Simulation summary

Crystal  Space group  System  Theory  Remark  Result
hafnium zirconium molybdenum oxide (HfZrMo4O16)  C2  pressure: 5 GPa  r²SCAN  -  lattice constant a 11.51 Å; lattice constant b 7.602 Å; lattice constant c 7.344 Å; density 5.558 g/cm³; mean distance to the nearest neighbour 1.822 Å; shortest distance from Hf to its first shell of neighbours 2.089 Å
intermetallic TiCuZn2  P4/mmm  -  r²SCAN  -  quadrupole coupling size (Cu) 3.13 MHz; highest NQR line (Cu) 1.56 MHz; field gradient Vzz (Zn) -1.96 ×10²¹ V/m²; field gradient's asymmetry (Zn) 0.00; quadrupole coupling size (Zn) 5.79 MHz; highest NQR line (Zn) 1.74 MHz
NaSi17  Fd-3m  -  r²SCAN  -  energy of formation 0.06 eV per atom
Bi1 C1 Ca1 F1 O4  Pcca  F(O) defect, Wyckoff position 4d (0.25, 0, 0.0)  DD-RSH-CAM  The perfect crystal gains by a distortion that a defect or a carrier set off in another calculation, so it is probably unstable at 0 K, and these numbers are for the undistorted form  transition level above valence band (+1/-1) 4.74 eV; transition level below conduction band (+1/-1) 0.85 eV
orthorhombic FeAl6(100) grown on orthorhombic LiB3O5(100)  -  -  r²SCAN+rVV10  -  shortest distance across 1.82 Å; interface dipole 1.40 eV
nickel manganese sulfide (Ni2MnS3)  P-3m1  -  r²SCAN  -  calculated least direct gap 1.23 eV
As1 Ga1 In5 P3 Sb2  P1  -  HSE  -  mean electron mass 0.05 electron masses
magnesium mercury sulfide (MgHg2S3)  Imm2  Cr(Mg) defect  r²SCAN+rVV10 with HSE06 band edges  -  zero phonon line (electron capture at charge +2) 0.99 eV; relaxation energy (electron capture at charge +2) 0.50 eV; mean phonon energy (electron capture at charge +2) 31 meV; lower bound on the Huang Rhys factor (electron capture at charge +2) 16.2; classical barrier to nonradiative capture (electron capture at charge +2) 0.12 eV; emission peak if radiative (electron capture at charge +2) 0.49 eV
MgCdAl4O8  F-43m  -  MACE-MPA-0 (machine-learned potential)  -  energy of formation -2.83 eV per atom
potassium copper vanadium selenide (KCu2VSe4)  Ama2  -  r²SCAN  -  electronic permittivity 6.46; ionic permittivity 6.10; refractive index 2.54; birefringence 0.235; reflectance below the gap 0.189; electronic polarisability 30.6 Å³ per formula unit
yttrium copper sulfide (YCuS2)  Pnma  -  r²SCAN  -  field gradient Vzz (Y) -1.10 ×10²¹ V/m²; field gradient's asymmetry (Y) 0.41; field gradient Vzz (Cu) -3.06 ×10²¹ V/m²; field gradient's asymmetry (Cu) 0.09; quadrupole coupling size (Cu) 16.3 MHz; highest NQR line (Cu) 8.15 MHz
yttrium copper phosphide (YCuP)  P6_3/mmc  neutral Va(P) defect, pure-element reservoirs, 24-atom supercell  r²SCAN  -  defect formation energy 4.38 eV